First-principles data

Crystal; Symmetry; Case; Functional; Result; expt.
olivine Fe2SiS4; -; -; HSE06; computed smallest direct gap 2.26 eV; band gap 1.54 eV (direct)
hcp Ru; -; -; BEEF-vdW; near-Fermi-level density of states (DOS, window half-width ≈ 0.4 eV) 0.830 states/eV per atom; -
cubic PtAs2 (100)/hexagonal YInO3 (10-10); -; -; r2SCAN+rVV10; "interfacial work of separation 1.25 J m-2; shortest nearest-neighbour distance across the interface 1.78 Å; interface dipole (ID) 1.44 eV"; -
Na2Sb4O7; C2/c; Tb on the Na site (Tb_Na), in the growth that favours it most; r2SCAN with HSE06 band edges; "defect formation energy of the +2 charge state for EF at the valence band edge -2.71 eV; defect formation energy of the 0 charge state for EF at the valence band edge 2.89 eV"; -